{"formula": "Ir-Co-Al compound IrCo2Al4", "sg": "#166", "case": "(0001) slab, 12.9 Å film", "xc": "HSE12s", "N(E) within ~0.2 eV of E_F [states/eV per atom]": 0.562}
{"formula": "CaF2-type NiSi2", "xc": "PBEsol", "N(E) within ~0.2 eV of E_F [states/eV per atom]": 0.299, "mean carrier speed at the Fermi energy [10⁵ m/s]": 6.641, "Voigt–Reuss–Hill shear modulus [GPa]": 52.17, "Hill Young's modulus E_H [GPa]": 141.0, "elastic constant C11 [GPa]": 198.0, "elastic constant C12 [GPa]": 138.1}
{"formula": "Pd(111) slab", "case": "13.4 Å film", "xc": "PBEsol", "N(E) within ~0.2 eV of E_F [states/eV per atom]": 2.310}
{"formula": "MgYAl", "sg": "P63/mmc", "case": "(10-10) surface, 17.4 Å film", "xc": "PBEsol", "N(E) within ~0.2 eV of E_F [states/eV per atom]": 0.663}
{"formula": "NSSc4", "sg": "#12", "xc": "r2SCAN", "N(E) within ~0.2 eV of E_F [states/eV per atom]": 0.573}
{"formula": "magnesium zinc silicide Mg2ZnSi", "sg": "#38", "xc": "MS-PBEl", "N(E) within ~0.2 eV of E_F [states/eV per atom]": 0.271, "mean carrier speed at the Fermi energy [10⁵ m/s]": 8.953}
{"formula": "Ta-Pd-Cu compound TaPd2Cu", "sg": "#123", "case": "on the lattice of TaAu2Cu", "xc": "PBEsol+SOC", "N(E) within ~0.2 eV of E_F [states/eV per atom]": 0.624, "mean carrier speed at the Fermi energy [10⁵ m/s]": 4.313}
{"formula": "Sr-Zn-Ag-Sn compound SrZnAgSn2", "sg": "#119", "xc": "MS0", "N(E) within ~0.2 eV of E_F [states/eV per atom]": 0.235}